Q: What does SevenNet-0 (machine-learned potential) give for CaSnS₃ (R-3c)?
A: The lowest Γ-point phonon frequency excluding acoustic modes (imaginary reported as negative) is -128.8 cm⁻¹.

Task: estimate the PBEsol+DMFT at 600 K with a fixed double counting result for WFe₁₄Al (P4/mmm).
Answer: relative DMFT spectral weight of the magnetic ions at the poorer gap edge (taken as 0 for no gap or a gap set by a wide band) 0.00 % and DMFT lasting moment m averaged over the Fe sites 1.66 μ_B